Q: What does r2SCAN give for HfRh2Sn2 [Pmmn] (remark: metallic, and in good metals electrons carry most of the heat)?
A: The Pugh's ratio B/G is 3.35, the longitudinal sound velocity v_L is 4.31 km/s, the transverse wave speed c_T is 1.99 km/s, the average sound velocity is 2.25 km/s, the Debye temperature θ_D is 249 K and the κ_L,min is 0.64 W/(m·K).

Task: estimate the r2SCAN shifted to the HSE06 gap result for SrSiN2 [C2/c].
Answer: index of refraction along a at a wavelength of 589 nm 2.15, refractive index along the b axis at 589 nm 2.15 and n(589 nm, E ⊥ ab) 2.19

Task: estimate the r2SCAN result for SmCu2Sn2 [No. 129].
Answer: avg. Im ε_inter for λ from 800 to 2500 nm 26

Q: What does r2SCAN give for Mg3IrPd2In3 [P-62m]?
A: The 11 component of the elastic stiffness tensor in Voigt notation is 158 GPa, the 12 component of the elastic stiffness tensor in Voigt notation is 94.9 GPa, the 13 component of the elastic stiffness tensor in Voigt notation is 76.6 GPa, the 33 component of the elastic stiffness tensor in Voigt notation is 85.3 GPa and the 44 component of the elastic stiffness tensor in Voigt notation is 44.0 GPa.